Formula  Symmetry  System  measured  Method  Remark  Result
Sb2S2Se  R-3m  -  -  SCAN+rVV10  -  atomic volume 25 Å^3/atom
Co7In  Fm-3m  -  -  DFT (r2SCAN)  without LO-TO splitting  highest Γ-point phonon frequency 313 cm^-1
intermetallic Mg$_{10}$Zn$_3$Ga$_3$  P-62m  -  -  DFT (r2SCAN)  -  Im ε$_{inter}$ at ħω = 0.5 eV 179; Im ε$_{inter}$ at ħω = 0.75 eV 119; Im ε$_{inter}$ at ħω = 1 eV 67; Im ε$_{inter}$ at ħω = 1.25 eV 50; Im ε$_{inter}$ at ħω = 1.5 eV 42; Im ε$_{inter}$ at ħω = 2 eV 23
In$_3$Lu$_6$PN$_2$  C2/m  -  -  rev-vdW-DF2  -  N(E) within ~0.4 eV of E$_F$ 0.407 states/eV per atom
C8H21NO4S  P-1  -  -  r2SCAN+rVV10  -  EFG V$_{zz}$ (N) 1.82 ×10²¹ V/m²; nitrogen electric field gradient (EFG) asymmetry parameter 0.99; N quadrupolar coupling constant C$_Q$ (absolute value) 0.900 MHz; highest pure quadrupole resonance frequency of nitrogen 0.897 MHz; EFG V$_{zz}$ (S) 5.28 ×10²¹ V/m²; sulfur electric field gradient (EFG) asymmetry parameter 0.15
vanadium gallium antimonide (V$_{12}$Ga$_3$Sb)  Pmmm  -  -  DFT (r2SCAN)  -  mean atoms-in-molecules (AIM) basin volume for V 12.4 Å³; mean atoms-in-molecules (AIM) basin volume for Ga 17.4 Å³; mean atoms-in-molecules (AIM) basin volume for Sb 22.9 Å³
silver gold selenide (Ag$_3$AuSe$_2$)  I4$_1$32  -  density 9.1 g/cm³ (fischesserite, X-ray density)  DFT (r2SCAN)  -  modulus of rigidity 13.2 GPa; Young modulus 36.8 GPa; negative ratio of transverse to axial strain 0.39; ρ 8.92 g/cm^3; bulk modulus (K) 56.9 GPa; universal elastic anisotropy (A$_U$) 0.27
Mg$_4$B$_6$O$_{12}$Se  I-43m  600 K  -  DFT (r2SCAN)  -  50% thermal conductivity accumulation frequency 79 cm^-1; 90% thermal conductivity accumulation frequency 515 cm^-1